DFT results

The (0 1 0) surface of Pd$_9$Pt$_2$Ge$_2$Te$_4$ (Fmm2, #42) was studied in r2SCAN (remark: perhaps lowered by a distortion), where its specific surface energy equals 0.21 J/m².

The (2 2 1) surface of Rb$_2$SeCl$_4$ (P4/mmm, #123) was studied in r2SCAN, where its specific surface energy equals 0.18 J/m².

The (1 1 0) surface of ScTiCo$_2$ (Fm-3m, #225) (6.4 Å thick film) was studied in r2SCAN (remark: doubtful: it includes the strain energy of another functional's geometry), where its specific surface energy equals 2.10 J/m².

Within HSE06, the (0 0 1) surface of Ti$_5$Ru$_6$Al (Immm, #71) (6.4 Å thick film) (remark: doubtful: it includes the strain energy of another functional's geometry) is found to have a specific surface energy of 3.20 J/m².